Calculated properties

With r2SCAN, we obtain for LaTiVO6 (space group P-1) (no spin) a calculated bandgap of 2.96 eV. Calculations on the point defect N$_\text{O}$ in Ca$_{4}$LaO(BO$_{3}$)$_{3}$ (space group Cm, No. 8) (crystallographic site 4b, atomic coordinates (0.32, 0.27, 0.95)) with HSE06 yield a (+/0) CTL above the VBM of 0.87 eV, a (+/0) CTL below the CBM of 5.19 eV, a (0/−) CTL above the VBM of 2.56 eV and a (0/−) CTL below the CBM of 3.50 eV. With vdW-DF2, we obtain for Y$_{3}$Zn$_{9}$Al$_{2}$ (space group C2/m, No. 12) a N(E) within ~0.4 eV of E$_{F}$ of 0.483 states/eV per atom. Calculations on wurtzite InSb (space group P6$_{3}$mc, No. 186) with r2SCAN+rVV10 yield an energy offset between the first and second valence bands of 0.00 eV. With r2SCAN, we obtain for Ti$_{3}$Cu$_{4}$Al$_{2}$ (space group P-3m1, No. 164) a formation enthalpy of -0.29 eV/atom. With r2SCAN, we obtain for a (001)-oriented CsMgCl$_{3}$·6H$_{2}$O surface (space group C2/c, No. 15) (terminated by a half-occupied layer of CsCl$_{2}$, with H, pattern: 1 of 2 that end so beneath) an average surface energy of 0.21 J/m^2, an occupied surface-state level above the bulk VBM of 0.78 eV and a tensile surface stress averaged over both faces and all in-plane directions of 0.3 N/m. Calculations on NiZr6N4 (space group Cmcm) with r2SCAN yield a Re(ε) at 633 nm of -5.6 and an imaginary part of the dielectric function at 633 nm of 18. Calculations on La$_{4}$Hf$_{3}$O$_{12}$ (space group P-1, No. 2) with r2SCAN shifted to the HSE06 gap yield a long-wavelength index of refraction of 2.01, an optical dielectric constant of 4.04, an index of refraction at 589 nm of 2.04, a double refraction at long wavelengths of 0.034, a Δn(589 nm) of 0.036 and an Abbe number of 43. Calculations on the point defect Te$_\text{i}$ in Cd$_{4}$Te$_{3}$Se (space group Pmm2, No. 25) (under the most favorable growth conditions for the defect) with r2SCAN+rVV10 with HSE06 band edges yield a defect formation energy E^f for a mid-gap Fermi level of 1.50 eV. With r2SCAN+rVV10 with HSE06 band edges, we obtain for the point defect Al$_\text{Tb}$ in Sr$_{2}$TbAlSe$_{5}$ (space group Cmc2$_{1}$, No. 36) a full width at half maximum of the emission band at room temperature for electron capture at charge +1 of 0.48 eV. With r2SCAN with HSE06 band edges, we obtain for N on O's site in BaIn2O4 (space group P21/c) (site 4e at 0.46 0.6 0.19) a (0/−) CTL above the VBM of 1.60 eV and a (0/−) CTL below the CBM of 1.11 eV. Calculations on the point defect Va$_\text{B}^{×}$ (next to 4 P) in AlB$_{2}$P$_{2}$As (space group P2$_{1}$, No. 4) (48-atom host supercell, chemical potentials taken from the elemental phases) with LDA (remark: doubtful: it includes the strain energy of another functional's geometry) yield a formation enthalpy of 1.97 eV. Calculations on Sc$_{4}$Ag$_{3}$Au$_{2}$ (space group P-3m1, No. 164) with r2SCAN yield an interband imaginary permittivity ε″ at 3 eV of 9.3 and an interband imaginary permittivity ε″ at 5 eV of 8.3. With PBEsol, we obtain for YInAl$_{2}$N$_{4}$ (space group I-4, No. 82) ((001)-plane biaxial strain: +4.5%, cell clamped out of plane) a strain energy E$_{s}$ of 52.44 meV atom⁻¹ and an avg. in-plane stress (+ = tension) of 13.18 GPa. With HSE06, we obtain for CaCoH3 (space group Pm-3m) a calculated minimum direct energy gap of 3.72 eV. Calculations on HfRh$_{4}$Zn$_{2}$Si (space group P4/mmm, No. 123) with MACE-MPA-0 (machine-learned potential) yield an elastic stiffness c44 of 99.32 GPa, a Poisson's ratio from the Hill-averaged bulk and shear moduli of 0.345, a longitudinal sound velocity v$_{l}$ (polycrystalline) of 5.330 km/s, a v$_{t}$ (polycrystal) of 2.594 km/s and a Debye temperature from elastic wave velocities of 358.0 K. Calculations on Ta2Nb3Pt (space group Cmmm) with MACE-MPA-0 (machine-learned potential) yield a lowest ω$_{opt}$(Γ) (< 0 if imaginary) of 78.41 1/cm. With r2SCAN, we obtain for Pd$_{2}$Ag$_{6}$Au (space group P4$_{2}$/mnm, No. 136) a D(E$_{F}$) of 0.32 per eV per atom. With r2SCAN+rVV10, we obtain for YbPdBi (space group F-43m, No. 216) a centre of gravity of the occupied Bi 6s states with respect to the Fermi energy of -10.85 eV, an electron occupation of the 6p subshell per bismuth atom of 3.5 and a centre of gravity of the occupied Bi 6p states with respect to the Fermi energy of -2.39 eV. Calculations on CoNi$_{8}$Ir$_{2}$ (space group C2/m, No. 12) with r2SCAN yield a calculated bandgap of 0.00 eV. With r2SCAN+U, we obtain for AgNi$_{2}$F$_{6}$ (space group P-1, No. 2) a ratio of bulk modulus to shear modulus of 2.77, a longitudinal sound velocity v$_{L}$ of 4.26 km/s, a transverse acoustic velocity of 2.10 km/s, an average sound velocity of 2.36 km/s, a θ$_{D}$ of 301 K and a minimum lattice thermal conductivity of 0.87 W m⁻¹ K⁻¹. Calculations on FrAuH$_{2}$ (space group R-3m, No. 166) with r2SCAN+rVV10 yield an energy above the convex hull of 0.0 meV atom⁻¹, a crystallographic density D$_{x}$ of 7.58 g/cm3 and a formation energy with SOC of -0.263 eV/atom. Calculations on Ti$_{2}$WPd (space group P4/mmm, No. 123) with r2SCAN yield a Ti 3d partial density of states at the Fermi level per eV per Ti atom of 0.62, a W 5d partial density of states at the Fermi level per eV per W atom of 0.55 and a Pd 4d partial density of states at the Fermi level per eV per Pd atom of 0.23. With r2SCAN, we obtain for NbPtB (space group Cmcm, No. 63) a reflectivity at 450 nm of 54 %, a reflectivity at 550 nm of 57 %, a reflectivity at 633 nm of 55 % and a reflectivity at 650 nm of 56 %. With r2SCAN+rVV10, we obtain for P-3m1 CaZn$_{2}$As$_{2}$ (10-11) grown on Pnma BaBr$_{2}$ (101) an ideal work of separation of 0.41 J/m^2, a shortest nearest-neighbour distance across the interface of 2.81 Å and an interface dipole Δ of -0.17 eV. Calculations on Sr$_{2}$SeS (space group R-3m, No. 166) with phonons at Γ and the response to a field (r2SCAN) yield an ε$_{static}$ as supplied to AMSET of 10.5 and an effective POP energy of 30 meV. Calculations on hole-type charge carriers in Be$_{2}$SnSiAs$_{4}$ (space group I-4, No. 82) with HSE06 with spin–orbit coupling yield a maximum power factor divided by relaxation time at room temperature of 6.6 ×10¹⁰ W/(m K² s), a maximum power factor divided by relaxation time at 600 K of 26 ×10¹⁰ W/(m K² s) and a maximum power factor divided by relaxation time at 900 K of 54 ×10¹⁰ W/(m K² s). With HSE06 with spin–orbit coupling, we obtain for hole-type charge carriers in Cd$_{4}$TeS$_{3}$ (space group R3m, No. 160) a maximum power factor divided by relaxation time at room temperature of 3.7 ×10¹⁰ W/(m K² s), a maximum power factor divided by relaxation time at 600 K of 6.4 ×10¹⁰ W/(m K² s) and a maximum power factor divided by relaxation time at 900 K of 8.6 ×10¹⁰ W/(m K² s). With r2SCAN, we obtain for Al$_{11}$O$_{15}$N (space group P1, No. 1) (T = 600 K) a median mean free path of heat-carrying phonons of 47 nm, a median v$_{g}$ (heat carriers) of 6.2 km/s and a median lifetime of heat-carrying phonons of 6.4 ps. With r2SCAN with HSE06 band edges, we obtain for the point defect O$_\text{As}$ in Zn$_{2}$Si$_{2}$AsP$_{3}$ (space group C2, No. 5) a PL band width W(300 K) for hole capture by the -1 state of 0.46 eV. With r2SCAN+rVV10 with HSE06 band edges, we obtain for P6$_{3}$mc AlN (11-20) covered by C2/c Y$_{2}$MoO$_{6}$ (010) a valence band discontinuity ΔE$_{v}$ (positive if higher in Y$_{2}$MoO$_{6}$) of -0.42 eV and a conduction band discontinuity ΔE$_{c}$ (positive if higher in Y$_{2}$MoO$_{6}$) of -2.74 eV. Calculations on LiSn$_{2}$As$_{2}$ (space group R-3m, No. 166) with r2SCAN+D3 yield a formation enthalpy of -0.31 eV/atom.